Simulation summary

r2SCAN+rVV10 predicts that AlSe [R3m] has an Al 3p electron count per atom (filled states) of 1.8, a Se 4p electron count per atom (filled states) of 4.5 and a centroid of the occupied Se 4p PDOS (E_VBM = 0) of -3.28 eV.
rev-vdW-DF2 predicts that Ge substituting for Al (next to 4 Al, 2 Ir and 6 Pt) in IrPt2Al3 [Fmmm] (1 in 12) (remark: doubtful: it includes the strain energy of another functional's geometry) has a substitution energy of 2.16 eV.
r2SCAN with HSE06 band edges gives Tb on Na's site in K4Na2Si6O15 [C2/c] (remark: further charges may be stable) a number of unpaired electrons outside 4f shells in charge state +2 of 0.00 and a number of unpaired electrons outside 4f shells in charge state +1 of 1.
HSE06 hybrid DFT gives Rb4US5 [I4] a calculated Eg of 2.21 eV.
HSE06 hybrid DFT gives Sr3Pd4Bi2 [C2/m] a calculated Eg of 0.00 eV.
r2SCAN+rVV10 gives Sb7O6F9 [Aem2] a Sb 5s electron count per atom (filled states) of 1.6, a centroid of the occupied Sb 5s PDOS (E_VBM = 0) of -5.87 eV, a Sb 5p electron count per atom (filled states) of 1.4, a centroid of the occupied Sb 5p PDOS (E_VBM = 0) of -3.90 eV, an O 2p electron count per atom (filled states) of 5.0 and a centroid of the occupied O 2p PDOS (E_VBM = 0) of -3.08 eV.
r2SCAN meta-GGA gives BaPdHfSe3 [Cmcm] an energy above the ground-state hull of 98 meV/atom, a cohesive energy per atom of 4.87 eV atom⁻¹, a crystal density of 7.59 g cm⁻³ and a formation energy with SOC of -1.519 eV atom⁻¹.
r2SCAN+rVV10 predicts that TlAgCa2Cl6 [R3] has an average volume of thallium atoms by Bader partitioning of 32.3 Å3, an average volume of silver atoms by Bader partitioning of 21.6 Å3, an average volume of calcium atoms by Bader partitioning of 13.1 Å3 and an average volume of chlorine atoms by Bader partitioning of 32.2 Å3.
r2SCAN meta-GGA predicts that Cu2Ge(PO4)2(OH)2·4H2O [P2_1/c] has an energy above the ground-state hull of 0.0 meV/atom, a cohesive energy per atom of 4.24 eV atom⁻¹ and a crystal density of 3.09 g cm⁻³.
r2SCAN meta-GGA predicts that Zr5In3Ga [P6_3/mcm] has an average volume of zirconium atoms by Bader partitioning of 17.8 Å3, an average volume of indium atoms by Bader partitioning of 28.4 Å3 and an average volume of gallium atoms by Bader partitioning of 21.4 Å3.
HSE06 hybrid DFT predicts that SrAs2S4 [Cc] has a calculated Eg of 2.48 eV.
r2SCAN+rVV10 with HSE06 band edges gives a cubic TiIr3 (110) contact to orthorhombic CaZrO3 (100) (remark: this method failed a lab check: a barrier's change between two metals on one substrate) an n-type Schottky barrier height of 2.10 eV and a p-type Schottky barrier height of 3.53 eV.
r2SCAN with HSE06 band edges gives a Zn atom occupying a Ga lattice site (Zn_{Ga}) in 2H-gallium arsenide (in the growth that favours it most) a formation energy at the VBM for charge state 0 of 0.39 eV and a formation energy at the VBM for charge state -1 of 0.43 eV.
r2SCAN meta-GGA gives Ba2InGa3 [Cm] a dNN(Ga–Ga) of 2.73 Å, a nearest-neighbour In–Ga distance of 2.92 Å, a nearest-neighbour Ba–Ga distance of 3.34 Å and a nearest-neighbour Ba–In distance of 3.37 Å.
r2SCAN with HSE06 band edges predicts that a native Ca interstitial (Ca_{i}) in barytocalcite barium calcium carbonate (in the growth that favours it most) (remark: further charges may be stable) has a formation energy with the Fermi level at midgap of 5.21 eV.
r2SCAN meta-GGA predicts that Y3GaS6 [Cmc2_1] has a C44 of 25.4 GPa, a C55 of 27.0 GPa and a C66 of 24.8 GPa.
r2SCAN meta-GGA predicts that Sc3CoPt2 [Cmmm] has a bare plasma frequency ωpl of 5.27 eV, a vF,rms of 6.62 ×10⁵ m/s, a ρλ of 12.2 ×10⁻¹⁶ Ω m², a ħω_p,min of 4.94 eV, a largest principal plasma frequency of 5.51 eV and a resistivity × MFP along the best axis of 11.3 ×10⁻¹⁶ Ω m².
r2SCAN meta-GGA predicts that Ba2SrIn2As4 [C2/m] (+2.4% biaxial strain in the (001) plane) has a strain energy per atom of 8.494 meV/atom and a ⟨σ∥⟩ (tension positive) of 1.850 GPa.
r2SCAN + spin-orbit coupling predicts that lead(II) oxide [Pnma] has an energy separation of the spin-split valence bands of 0.00 meV, a valence-band spin-splitting strength αv of 0.00 eV Å, a conduction-electron spin splitting of 0.00 meV and a conduction-band spin-splitting constant α of 0.00 eV Å.
r2SCAN meta-GGA gives ScHfCo [C2/m] a Sc 3d electron count per atom (filled states) of 1.9, a mean energy of the filled scandium 3d states measured from the Fermi level of -1.65 eV, a Hf 5d electron count per atom (filled states) of 3.1, a mean energy of the filled hafnium 5d states measured from the Fermi level of -2.00 eV, a Co 3d electron count per atom (filled states) of 7.9 and a mean energy of the filled cobalt 3d states measured from the Fermi level of -2.17 eV.
HSE06+BSE predicts that H [P63/mmc] (at 4 GPa) has a lowest direct exciton binding energy of 1.752 eV, a lowest bright exciton energy of 7.160 eV and a 589 nm refractive index with excitonic contributions included of 1.591. As measured, H2 (solid, P63/mmc) at ambient pressure has a refractive index of 1.13 (at 514 nm, 4.4 K, parahydrogen).
r2SCAN meta-GGA gives Ac2Cu2O5 [C2/m] an energy above the ground-state hull of 32 meV/atom, a cohesive energy per atom of 5.57 eV atom⁻¹, a crystal density of 7.97 g cm⁻³ and a formation energy with SOC of -2.337 eV atom⁻¹.
r2SCAN meta-GGA predicts that a (1 1 1) slab of fcc cobalt has a specific surface energy of 2.41 J/m². When Co (Fm-3m) is measured, the mean surface energy is 2.282 J/m² (high temperature, near melting point).
r2SCAN+rVV10 gives YCuBi2 [P4/nmm] an average Bader charge of Y of 1.63 e, an average Bader charge of Cu of -0.25 e and an average Bader charge of Bi of -0.69 e.